Q: What does PET-MAD-S 1.6 (machine-learned potential) give for Ag2AuSn (P-3m1)?
A: The V/N is 19 A^3/atom.

Q: What does r²SCAN give for Ba2ClF3 (P-3m1)?
A: The net spin moment is 0.0 μ_B/atom.

Task: estimate the r²SCAN result for NOP (I212121).
Answer: calculated minimum direct band gap 6.28 eV

Task: estimate the WC result for CsAu3Te2 (P-3m1).
Answer: mh* (harmonic average over directions) 0.654 m_0

Q: What does GGA-PBEsol give for PtGaGe (F-43m) (wavelength: 300, thickness: 10)?
A: The plasma energy (minimum over polarisation directions) is 6.75 eV, the middle principal plasma frequency normalised by the highest is 1, the 300 nm reflectivity is 53 %, the quasi-static Q_LSPR (−ε1/ε2) at 300 nm is 0.63, the L* is 79 and the a* is 4.

Task: estimate the HSE result for KLi2Sb (Pmmn).
Answer: formation energy from the elements -0.7 eV atom⁻¹

Q: What does the RPA on formation and cohesion (on PBEsol's orbitals) give for zinc-blende HPd?
A: The RPA energy of formation ΔEf is -0.01 eV atom⁻¹ and the E_coh (RPA) is 2.95 eV atom⁻¹.
Experiment gives HPd (Fm-3m) a cohesive energy of 3.29 eV per atom.

Q: What does HSE give for Ba2O6RaW (I4/m)?
A: The calculated minimum direct band gap is 4.28 eV and the ρ_calc is 7.50 g/cm³.

Task: estimate the r²SCAN result for BaCd(SO4)2 (P321).
Answer: V/N 15 A^3/atom

Q: What does GGA-PBE give for AlGeLa2 (Pmmn)?
A: The ρ_calc is 5.58 g/cm³, the cohesive energy of the solid is 4.56 eV atom⁻¹ and the DOS at EF is 0.78 per eV per atom.

Q: What does GGA-PBE give for substitutional iron on the cobalt site (Fe_Co) (site 2 of 2) in Co3Ni2Si10 (C2/m) (1 of 6 replaced)?
A: The N(E) within ~0.4 eV of EF is 0.259 states/eV per atom.

Q: What does GGA-PBEsol give for AlB2-type B2Ta (P6/mmm)?
A: The unit cell dimension a is 3.087 Å, the length of lattice vector c is 3.291 Å, the ρ_calc is 12.39 g/cm³, the average nearest-neighbor distance is 1.997 Å and the average distance from Ta to its 12 nearest neighbors is 2.426 Å.
In experiments on it, a = 3.088, c = 3.226 Å (hexagonal) and the density is 12.6 g/cm³ (AlB2 type, X-ray density).

Q: What does r2SCAN+U give for Sr2MnUO6 (P21/c)?
A: The net spin moment is 0.5 μ_B/atom.

Q: What does r2SCAN+U give for FeO4Rh (Cmmm)?
A: The largest local moment is 3.87 μB, the saturation magnetisation μ_0M_s is 0.00 T, the magnitude of the spin polarization at the Fermi level is 0.0 % and the energy gain of the FM state over the most stable alternative spin configuration is -18 meV per magnetic atom.

Task: estimate the PBE+D3(BJ) result for an atomically thin sheet of ReSe4W (P-1) (2-layer slab) (remark: doubtful: the cells may differ in a second way, such as a distortion that only some of them made, so their differences needn't come from the stated change).
Answer: cleavage energy 0.5 J m⁻²

Q: What does PBE0@PBE give for ClTeY (P63mc) (with the lattice vectors of BiTeCl)?
A: The calculated bandgap energy is 3.1 eV.

Task: estimate the r2SCAN+rVV10 result for ThHfTe4I4 (C2).
Answer: V/N 38 A^3/atom

Task: estimate the r2SCAN+rVV10 result for YSeS (P4/nmm).
Answer: plasma energy (minimum over polarisation directions) 0.85 eV, α_sol (flat surface) 43 %, quasi-static Q_LSPR (−ε1/ε2) at 633 nm 0.77, 633 nm reflectivity 66 %, T_vis (daylight, 10 nm thick film) 86 % and difference in reflectivity between polarization directions at a wavelength of 633 nm 59 points

Q: What does r²SCAN give for AlBeRe3Si4 (Cm)?
A: The ρ_calc is 10.29 g/cm³ and the cohesive energy of the solid is 5.86 eV atom⁻¹.

Q: What does SevenNet-0 (machine-learned potential) give for AuBiIn (P4/nmm)?
A: The shear modulus (VRH average) is 7.07 GPa, the polycrystalline Young's modulus (Hill) is 20.22 GPa, the C11 is 61.78 GPa, the C12 is 45.29 GPa, the C13 is 41.19 GPa and the C33 is 60.07 GPa.

Q: What does r²SCAN give for CsDy2Cu3S5 (Cmcm) (remark: 4f moments left out)?
A: The net spin moment is 0.0 μ_B/atom.

Q: What does GGA-PBE give for CoF4Li (P21/c) (uniaxial strain ∥ [010]: -1%)?
A: The calculated minimum direct energy gap is 0.390 eV.

Q: What does r2SCAN+rVV10 give for rock-salt LaO (Fm-3m)?
A: The V/N is 17 A^3/atom.

Task: estimate the RPBE result for the Co4Ge2MnZn(100) surface (P4/mmm).
Answer: Ead of H using RPBE -0.72 eV, Ead of N using RPBE -0.91 eV and difference in energy of adsorption (H minus N) at the GGA-RPBE level 0.19 eV